Calculated properties

orthorhombic Ti2SnO6 [Pbcn] by DFT-r2SCAN => bulk elastic modulus 220 GPa
tetragonal AgHg2InSe4 [I-42m], (001) plane strained biaxially by -3% by DFT-HSE06 => average volume per atom 28 Å³ per atom
MgMnSi2O6 [C2/c], at 300 K by r²SCAN+U => a-axis lattice thermal conductivity 3.8 W/(m·K), κL,b 2.8 W/(m·K), κph ∥ c 6.5 W/(m·K)
ZrCuSi [P-6m2] by DFT-HSE06 => calculated bandgap energy 0.0 eV
tetragonal TiTaW6 [P4/mmm] by DFT-r2SCAN => CIELAB lightness L* 79, colour parameter a* 2, b* (CIELAB color) 2, CIE 1976 a,b chroma 3
orthorhombic MgCd2S3 [Cmc2_1] by DFT-r2SCAN => hull distance 8 meV per atom, cohesive energy 3.21 eV atom⁻¹, density ρ 3.91 g/cm3
monoclinic BaSi(AsO4)2 [C2/m] by DFT-r2SCAN => stiffness coefficient c11 122 GPa, stiffness coefficient c12 66.5 GPa, stiffness coefficient c13 27.9 GPa, stiffness coefficient c22 260 GPa, stiffness coefficient c23 39.6 GPa, stiffness coefficient c33 123 GPa
B1 GaN by DFT-r2SCAN => r2SCAN Eg w/o SOC 1.16 eV; vs observed: GaN (phase not stated): band gap 3.5 eV (1.6 K)